First-principles data

According to MS-B86bl, VPd2Pt (P4/mmm, No. 123) has a cell volume V (4 atoms) of 57.78 Å³.
At the DFT-HSE06 level, Au4InSnSb2 (Fmmm, No. 69) shows a cell volume V of 739.8 Å³, a number of atoms in the cell of 32 and a volume per atom of 23.12 Å³.